DFT results

Compound & Space group & Functional & Mean electron mass [m_e] \\
\hline
CoAsO$_4$ & C2/m & HSE06+D3(BJ) & 1.11 \\